Simulation summary

* CaLa2Cu2O7 (I4/mmm): HSE06 calculated Eg 1.64 eV
* CdSb2 (I4_122): r2SCAN calculated Eg 0.15 eV
* AlB2-type manganese diboride, under +3.38% shear between [1-100] and [0001]: OFR2 calculated Eg 0.00 eV [lab value: unstrained MnB2 (P6/mmm): band gap 0 eV (a metal, no gap)]
* GaNbF6 (R-3): r2SCAN calculated Eg 3.49 eV